Crystal; Symmetry; Theory; Result
Ag2VO8P2; P21/c; r2SCAN+U; "unit cell volume (Z = 4) 653.1 Å³; volume per atom 12.56 Å³"
In2BeS4; Fd-3m; r²SCAN; conventional cell volume (Z = 8) 1112 Å³
Cu5Hg; P4/mmm; LDA; "cell volume 72.81 Å³; number of formula units Z 1; volume per atom 12.13 Å³"
SbS2; C2/m; rev-vdW-DF2; "volume of the conventional unit cell (Z = 4) 279.7 Å³; volume per atom 23.31 Å³"